BaYCuO3 (Cmce) by r²SCAN → net magnetic moment 0.00 μB/formula unit
orthorhombic Co$_{2}$Cu$_{4}$AgPt (Pmm2) by GGA-PBEsol (remark: another spin order may be lower) → total magnetic moment 3.68 μB/formula unit
NiCuSb2 (P-3m1) by r²SCAN → magnetic moment 0.00 μB/formula unit
Li2Fe2Os2O9 (P-3c1) by r²SCAN → magnetic moment 12.0 μB per formula unit
orthorhombic TiNbO$_{4}$(OH) (Pnma) by HSE06+D3 → total magnetic moment per formula unit 0.00 μB
monoclinic Ti$_{2}$IrSi$_{2}$ (C2/m) by r²SCAN → magnetic moment per formula unit 0.00 μB
monoclinic CoPS$_{3}$ (cobalt thiophosphate) (C2/m) by B3LYP (remark: it relaxed far from the starting structure; in its own antiferromagnetic order) → total magnetic moment 0.00 μB per formula unit
monoclinic Ba$_{4}$RhSb (C2/c) by r²SCAN → magnetic moment 0.33 μB/formula unit
monoclinic Cu$_{2}$Ga$_{4}$Te$_{7}$ (C2) by r2SCAN+rVV10 → total magnetic moment 0.00 μB per formula unit
rhombohedral Ru$_{4}$Rh$_{5}$ (R$\bar{3}$m) by r²SCAN → net moment per formula unit 0.00 μB
trigonal Ba$_{3}$NpHf$_{2}$O$_{9}$ (P$\bar{3}$m1) by r²SCAN → total magnetic moment per formula unit 0.00 μB
orthorhombic Zr$_{2}$Co$_{2}$Au (Immm) by AM05 → magnetic moment 0.46 μB/formula unit